DFT results

crystal  symmetry  functional  result
simple cubic Bi  Pm-3m  rSCAN  conventional cell volume (1 atom) 34.78 Å³
As₂K₄O₅  Cm  DFT-r2SCAN  conventional cell volume (22 atoms) 424.6 Å³
diphosphorus triselenide  C2/m  PBE+D3(BJ)  conventional cell volume 421.0 Å³; number of atoms in the cell 20
BiLi₂PbSb  P4mm  vdW-DF-cx  conventional cell volume (Z = 1) 141.9 Å³
Ni₃PtSn₄  R3m  RPBE  conventional cell volume (hexagonal axes) 442.9 Å³; number of atoms in the cell 24; volume per atom 18.46 Å³
BAlAs2  P-4m2  PET-MAD-S 1.6 (machine-learned potential)  conventional cell volume (4 atoms) 72.71 Å³
Au₂GeSrTe₄  I222  DFT-PBEsol  conventional cell volume 478.4 Å³; number of formula units Z 2
CRe₂  P6₃/mmc  rev-vdW-DF2  conventional cell volume (Z = 2) 69.48 Å³
AgGa₂InS₄  I4/m  DFT-PBEsol  conventional cell volume (16 atoms) 340.0 Å³; volume per atom 21.25 Å³
ordered W₀.₅Mo₀.₅STe  P6̄m2  DFT (LDA)  conventional cell volume 122.4 Å³; number of atoms in the cell 6
Cl₆Mg₂Pb  P3̄1m  DFT-PBEsol  conventional cell volume 221.3 Å³; number of formula units Z 1
Nb3C2As  P63/mmc  PET-OMat-S (machine-learned potential)  conventional cell volume 162.0 Å³; number of atoms in the cell 12; volume per atom 13.50 Å³
Cu₂Ge₂Pr  I4/mmm  DFT-r2SCAN  conventional cell volume (10 atoms) 176.6 Å³; volume per atom 17.66 Å³
AuCsSe₂  P4/mbm  DFT-HSE06  conventional cell volume (8 atoms) 268.0 Å³
yttrium phosphide  Fm3̄m  CHGNet 0.3.0 (machine-learned potential)  conventional cell volume 183.0 Å³; number of formula units Z 4
AgAlF₆Sr  P3̄1c  DFT-r2SCAN  conventional cell volume 263.3 Å³; number of formula units Z 2
Mg₂N₃V  C2/m  DFT-r2SCAN  conventional cell volume (Z = 4) 225.6 Å³; volume per atom 9.400 Å³
Al₃NiPt₂Zr₃  P6̄2m  DFT-PBEsol  conventional cell volume (Z = 1) 151.4 Å³
AlIr₂Zn  Fm3̄m  DFT-r2SCAN  conventional cell volume 215.0 Å³; number of atoms in the cell 16
InS₅SbSr₂  Cmc2₁  r²SCAN+rVV10  conventional cell volume (36 atoms) 883.8 Å³
GeLa₂Sn₂  Cmcm  MACE-MPA-0 (machine-learned potential)  conventional cell volume (20 atoms) 585.4 Å³
molybdenum monoarsenide  P6̄m2  DFT-PBEsol  conventional cell volume (Z = 1) 31.60 Å³
zirconium triselenide  P2₁/m  optB88-vdW  conventional cell volume 195.4 Å³; number of formula units Z 2
MgHf2N3I  P4/mmm  PET-OMat-S (machine-learned potential)  conventional cell volume (Z = 1) 105.9 Å³